DFT results

Task: estimate the PET-OMat-S (machine-learned potential) result for monoclinic Pt$_{2}$NiCu$_{3}$ [C2/m].
Answer: shear modulus (Hill average) 68.86 GPa, Young's modulus (Hill average) 183.4 GPa, Poisson's ratio (Hill average) 0.332, longitudinal speed of sound in a polycrystal 4.484 km/s, transverse speed of sound in a polycrystal 2.251 km/s and elastic Debye temperature 319.5 K

Task: estimate the r2SCAN+rVV10 result for C9H11BBrF4FeO2Sb [P-1].
Answer: quadrupole coupling size (Br) 351 MHz and highest NQR line (Br) 176 MHz

Q: What does r²SCAN give for orthorhombic V$_{2}$NiPt$_{3}$Si$_{6}$ [Fmm2] (remark: doubtful: the reference from which the result counts may be unsound)?
A: The energy of mixing from VNi2Si3 and VPt2Si3 in the P-4m2 structure is 9.735 meV/atom.

Task: estimate the r2SCAN+rVV10 result for orthorhombic SmGaSb$_{2}$ [C222$_{1}$].
Answer: elastic constant (C44) 33.0 GPa, elastic constant (C55) 62.5 GPa and elastic constant (C66) 36.2 GPa

Q: What does DFT-LDA give for the rhombohedral Mg$_{6}$In$_{8}$Ga (0001) surface [R$\bar{3}$] (12.2 Å thick film)?
A: The work function is 4.13 eV.

Q: What does r²SCAN give for monoclinic LiN$_{3}$ [C2/m]?
A: The highest polar longitudinal frequency is 2302 cm-1.

Task: estimate the r2SCAN+rVV10 result for Cu3Au-type VIr$_{3}$(110) on tetragonal ScVO$_{4}$(101) (remark: this method failed a lab check: work of separation).
Answer: work of separation 1.74 J/m²

Task: estimate the PBEsol+DMFT at 600 K with a fixed double counting, paramagnetic result for tetragonal BaNb$_{4}$O$_{6}$ [P4/mmm].
Answer: paramagnet's gap by DMFT 0.0 eV, mass enhancement by DMFT 1.14, electronic heat capacity coefficient γ by DMFT, per formula unit 8.4 mJ/(mol K²), instantaneous local moment by DMFT 1.546 μB and lasting local moment by DMFT 0.16 μB

Q: What does r2SCAN with spin–orbit coupling give for conduction electrons in tetragonal Pt$_{2}$CuAl [P4/mmm] (remark: The undoped crystal's own electrons and holes change the coefficient by 10 μV/K or more up to 10²¹ per cm³ at 300 K, up to 10²¹ at 600 K and up to 10²¹ at 900 K, and the second set's often at heavier doping and lower temperature too. Those values, of which some even have their sign reversed, hang on the overlap, and on giving electrons and holes the same relaxation time)?
A: The Seebeck coefficient at 600 K (doping 1e+18 per cm³) is 10 μV/K, the Seebeck coefficient at 600 K (doping 1e+19 per cm³) is 10 μV/K, the Seebeck coefficient at 600 K (doping 1e+20 per cm³) is 10 μV/K and the Seebeck coefficient at 600 K (doping 1e+21 per cm³) is 9 μV/K.

Q: What does GGA-PBEsol give for ZrSnS2TeSe [Cc] (1 + 1 superlattice)?
A: The density is 5.193 g/cm³, the mean distance to the nearest neighbour is 2.608 Å, the lattice constant a is 10.45 Å, the lattice constant b is 11.16 Å, the lattice constant c is 7.361 Å and the β of the conventional cell is 134.2 °.

Q: What does HSE06 with spin–orbit coupling give for conduction electrons in tetragonal MgHgTe$_{2}$ [I$\bar{4}$2d]?
A: The highest power factor over relaxation time (with a coefficient of at least 100 microvolt per K, 900 K) is 6.6 ×10¹⁰ W/(m K² s).

Task: estimate the r2SCAN+rVV10 with HSE06 band edges result for a film of orthorhombic Sn$_{2}$S$_{3}$(001) on rhombohedral Ca$_{2}$PI(0001).
Answer: valence offset (film less substrate) 0.13 eV and conduction offset (film less substrate) -0.98 eV

Q: What does HSE give for orthorhombic Sr(ClO$_{4}$)$_{2}$·9H$_{2}$O [Cmcm]?
A: The theoretical least direct gap is 7.54 eV and the theoretical band gap with spin-orbit coupling is 7.52 eV.

Q: What does HSE give for monoclinic Rb$_{2}$K$_{3}$PuO$_{6}$ [C2/m]?
A: The theoretical band gap is 3.51 eV.

Q: What does rVV10 give for trigonal Pt$_{5}$S$_{3}$Se$_{5}$Te$_{2}$ [P3m1] (-1% isotropic strain within the (0001) plane)?
A: The density of states within about 0.4 eV of the Fermi level is 0.311 states/eV per atom, the energy relative to the unstrained cell is 1.959 meV/atom and the mean in-plane stress, positive in tension is -1.500 GPa.

Task: estimate the HISS result for orthorhombic Ta$_{2}$PtPd [Amm2] (at the lattice parameters of Zr$_{2}$PtPd).
Answer: density of states within about 0.2 eV of the Fermi level 0.757 states/eV per atom and mean Fermi velocity 3.095 10⁵ m/s

Task: estimate the r²SCAN result for orthorhombic YPd$_{4}$As$_{2}$ [Cmmm].
Answer: field gradient Vzz (Y) -5.09 ×10²¹ V/m², field gradient's asymmetry (Y) 0.25, field gradient Vzz (As) 13.0 ×10²¹ V/m², field gradient's asymmetry (As) 0.11, quadrupole coupling size (As) 97.5 MHz and highest NQR line (As) 48.8 MHz

Q: What does r2SCAN+rVV10 give for triclinic C$_{10}$H$_{11}$N$_{3}$O$_{3}$ [P$\bar{1}$]?
A: The energy above hull is 336 meV/atom, the cohesive energy is 4.79 eV/atom and the density is 1.52 g/cm³.

Task: estimate the r2SCAN with spin–orbit coupling result for orthorhombic MnRh$_{3}$ [Cmmm].
Answer: magnetic anisotropy constant 0.047 MJ/m³

Q: What does r2SCAN+rVV10 with HSE06 band edges give for an indium-on-tellurium antisite in orthorhombic ScInTe$_{3}$ [Cmc2$_{1}$] (4a site at (0, 0.06, 0.75)) (remark: further charges may be stable)?
A: The emission width at 300 K (hole capture at charge -1) is 0.27 eV.

Q: What does r²SCAN give for tetragonal AuCu$_{2}$SbS$_{4}$ [I$\bar{4}$2m] (ε_[001] = -2%, uniaxial)?
A: The mean transverse strain is 0.825 %.

Q: What does r²SCAN give for YPt2Cu3 [Imm2]?
A: The plasma frequency is 3.70 eV, the rms Fermi velocity is 6.19 ×10⁵ m/s, the resistivity times mean free path is 22.7 ×10⁻¹⁶ Ω m², the lowest plasma frequency is 3.05 eV, the highest plasma frequency is 4.19 eV and the resistivity times mean free path along best axis is 18.2 ×10⁻¹⁶ Ω m².

Task: estimate the full matrix elements in PBEsol, on HSE06's bands result for monoclinic InAlTe$_{3}$ [Cc].
Answer: electron mobility from full matrix elements 51 cm²/(V s) and hole mobility from full matrix elements 110 cm²/(V s)

Task: estimate the r²SCAN result for tetragonal Rh$_{2}$IrAl$_{3}$ [P4/mmm].
Answer: reflectance (450 nm) 41 %, reflectance (550 nm) 44 %, reflectance (633 nm) 47 % and reflectance (650 nm) 47 %

Task: estimate the r²SCAN result for tetragonal HfTaMn$_{2}$ [P4/mmm].
Answer: formation energy -0.06 eV/atom

Q: What does r2SCAN with spin–orbit coupling give for conduction electrons in rhombohedral Sr$_{2}$Pd$_{3}$O$_{8}$ [R$\bar{3}$m] (remark: The undoped crystal's own electrons and holes change the coefficient by 10 μV/K or more up to 10¹⁸ per cm³ at 600 K and up to 10¹⁹ at 900 K, and the second set's often at heavier doping and lower temperature too. Those values hang on the gap, and on giving electrons and holes the same relaxation time. r2SCAN usually makes a gap too narrow. HSE06 gives these bands a gap of 2.35 eV)?
A: The Seebeck coefficient at 900 K (doping 1e+18 per cm³) is -146 μV/K, the Seebeck coefficient at 900 K (doping 1e+19 per cm³) is -377 μV/K, the Seebeck coefficient at 900 K (doping 1e+20 per cm³) is -392 μV/K and the Seebeck coefficient at 900 K (doping 1e+21 per cm³) is -196 μV/K.

Task: estimate the GGA-PBEsol result for orthorhombic AgGaTeS [I2$_{1}$2$_{1}$2$_{1}$].
Answer: formation energy -0.34 eV/atom

Q: What does r²SCAN give for AcMgTlH [P4/nmm]?
A: The interband ε2 (3 eV) is 15 and the interband ε2 (5 eV) is 3.8.

Task: estimate the derived from AMSET without the carriers' screening of phonons (r2SCAN's bands fitted to HSE06's, with spin-orbit coupling), and from the phonons' Boltzmann equation (r2SCAN) result for CdInPSe [R3m].
Answer: peak figure of merit with holes at 600 K for the lattice scaled from 300 K 0.197

Q: What does r2SCAN+rVV10 with HSE06 band edges give for a tellurium self-interstitial in defect chalcopyrite ZnAl$_{2}$Te$_{4}$?
A: The transition level above valence band (+2/+1) is 0.58 eV, the transition level below conduction band (+2/+1) is 1.86 eV, the transition level above valence band (+1/0) is 0.66 eV, the transition level below conduction band (+1/0) is 1.79 eV, the transition level above valence band (0/-1) is 2.14 eV and the transition level below conduction band (0/-1) is 0.30 eV.

Task: estimate the r2SCAN+rVV10 result for monoclinic Na$_{2}$(NH$_{3}$)$_{8}$P$_{3}$H$_{3}$ [P2$_{1}$/m].
Answer: mean Bader basin volume (Na) 9.4 Å³, mean Bader basin volume (P) 26.3 Å³, mean Bader basin volume (N) 18.5 Å³ and mean Bader basin volume (H) 4.8 Å³

Q: What does vdW-DF-cx give for rhombohedral Sn$_{4}$As$_{7}$N [R3]?
A: The density of states within about 0.4 eV of the Fermi level is 0.371 states/eV per atom.